With Boltzmann equation in r2SCAN+rVV10, we obtain for Sn3Te4 (space group R-3m) (remark: without scattering by electrons; metallic, and in good metals electrons carry most of the heat; the lattice part leaves out scattering by electrons, so may be too high) a lattice thermal conductivity anisotropy κ_max/κ_min at 300 K (dispersion-corrected r2SCAN) of 4.31, a lowest directional κ_L at 300 K (r2SCAN, phonon BTE) of 0.51 W/(m K) and an average lattice thermal conductivity at 300 K from the Boltzmann transport equation with r2SCAN of 1.62 W/(m K).